Computed values

compound & space group & theory & result \\
\hline
Zr6RuCl15 & Im-3m & r2SCAN+rVV10 & saturation magnetization 0.021 T; Fermi-level spin polarization -88 % \\
NaAgPuBr$_{6}$ & P$\bar{3}$1c, No. 163 & r2SCAN+U & saturation magnetization 0.17 T \\